Cs2AgPbF6 (Fm-3m) by DFT (r2SCAN) => conventional cell volume (Z = 4) 782.7 Å³
BaTiO3 (R-3) by DFT (r2SCAN) => conventional cell volume (hexagonal axes, 30 atoms) 432.7 Å³
Ba2ReH7 (Cm) by DFT (PBEsol) => conventional cell volume 278.3 Å³, number of atoms in the cell 20
NiPt2Ta (F222) by MACE-MPA-0 (machine-learned potential) => conventional cell volume 238.4 Å³, number of atoms in the cell 16, volume per atom 14.90 Å³